Na3Y3PtO8 (R-3m) by r²SCAN shifted to the HSE06 gap => index of refraction at 589 nm for light polarized perpendicular to the c-axis 1.99, refractive index n in the crystallographic c direction at λ = 589 nm 1.83